DFT results

## Ba2Zn4AlSi3 (barium zinc aluminum silicide) [P-4m2]
r2SCAN results
unit cell volume: 208.1 Å³
number of formula units Z: 1

## hexagonal erbium disilicide
PBE+D3 results
unit cell volume: 54.00 Å³
number of formula units Z: 1

## Pt-Ni compound PtNi3 [R-3m]
HSE06 results
remark: doubtful
unit cell volume (hexagonal axes): 151.3 Å³
number of formula units Z: 3

## Ba2YZn4O8 [Cmmm]
PBE results
unit cell volume: 431.3 Å³
number of formula units Z: 2

## ZnGaNO [Pca2_1]
r2SCAN results
unit cell volume (16 atoms): 185.6 Å³

## LiGeSbTe3 [P3m1]
r²SCAN+rVV10 results
unit cell volume (6 atoms): 166.0 Å³
volume per atom: 27.66 Å³

## HfTiGe (hafnium titanium germanide) [I4/mmm]
PBEsol results
unit cell volume (12 atoms): 206.4 Å³

## SrHg3Ti4O12 (strontium mercury titanium oxide) [P6_3/mcm]
r2SCAN results
unit cell volume: 553.2 Å³
number of atoms in the cell: 40

## Ta-Cu compound Ta3Cu2 [I4/mmm]
HSE06 results
unit cell volume: 157.1 Å³
number of formula units Z: 2

## GaAlP2 (gallium aluminum phosphide) [P3m1]
SCAN results
unit cell volume: 82.03 Å³
number of formula units Z: 1
volume per atom: 20.51 Å³

## W-Nb compound WNb2 [P-3m1]
r2SCAN results
unit cell volume (3 atoms): 51.42 Å³

## K-Ba-Hg-Bi compound KBaHgBi [F-43m]
PBE results
unit cell volume: 609.3 Å³
number of atoms in the cell: 16

## ordered Sn0.8Si0.2 [P3]
r2SCAN results
unit cell volume: 2233 Å³
number of atoms in the cell: 70
volume per atom: 31.90 Å³

## Ni2FeS3 (nickel iron sulfide) [R-3]
r2SCAN results
unit cell volume (hexagonal axes): 517.3 Å³
number of atoms in the cell: 36

## MgY2F8 (magnesium yttrium fluoride) [C2/m]
SevenNet-0 (machine-learned potential) results
unit cell volume (Z = 2): 295.6 Å³
volume per atom: 13.44 Å³

## C3H5N5 [P2_1/c]
r²SCAN+rVV10 results
unit cell volume: 447.2 Å³
number of atoms in the cell: 52

## LaYTi2O6 (lanthanum yttrium titanium oxide) [P4/mmm]
MACE-MPA-0 (machine-learned potential) results
unit cell volume (Z = 1): 121.1 Å³

## Rb2Co3S4 (rubidium cobalt sulfide) [Fmmm]
WC results
unit cell volume (36 atoms): 762.6 Å³
volume per atom: 21.18 Å³

## Ru2TiGa [P4/mmm]
r2SCAN results
unit cell volume (Z = 1): 55.40 Å³

## Sc5TeSe5 [C2/m]
r2SCAN results
unit cell volume: 504.7 Å³
number of atoms in the cell: 22
volume per atom: 22.94 Å³

## Sc-Co-Cu compound Sc4Co2Cu [R-3m]
r²SCAN+rVV10 results
unit cell volume (hexagonal axes, Z = 3): 358.5 Å³

## galena (lead(II) sulfide) [Fm-3m]
PBEsol results
unit cell volume (8 atoms): 204.8 Å³
volume per atom: 25.60 Å³

## Ca-Sn-Pb compound CaSnPb2 [P4/mmm]
AM05 results
unit cell volume (Z = 1): 114.2 Å³

## Ni6BSi2 [P-62m]
OFR2 results
unit cell volume (9 atoms): 89.73 Å³
volume per atom: 9.970 Å³

## MnHgTe2 (manganese mercury telluride) [R3m]
PBEsol results
remark: not the ground state
unit cell volume (hexagonal axes, Z = 3): 385.1 Å³

## Sc3HfZr2Ru3Ir3 [Imm2]
MS-B86bl results
unit cell volume (Z = 2): 405.6 Å³

## Ag-Au-Sn compound AgAuSn2 [P-3m1]
r2SCAN results
unit cell volume (Z = 1): 92.72 Å³

## La-Ag-Cu compound LaAgCu [P-6m2]
MACE-MPA-0 (machine-learned potential) results
unit cell volume: 69.63 Å³
number of atoms in the cell: 3

## Be3N2 [P63/mmc]
r²SCAN+rVV10 results
unit cell volume (10 atoms): 67.60 Å³

## GaAl2As2P [P3m1]
LDA results
unit cell volume (Z = 1): 128.9 Å³

## Nb-W compound Nb4W5 [P-3m1]
MS-B86bl results
unit cell volume (9 atoms): 149.0 Å³

## Fe-Cu compound Fe4Cu5 [I4/mmm]
HISS results
remark: doubtful: it relaxed to a cell whose proportions differ from the given one's by over 8%
unit cell volume (18 atoms): 234.3 Å³
volume per atom: 13.02 Å³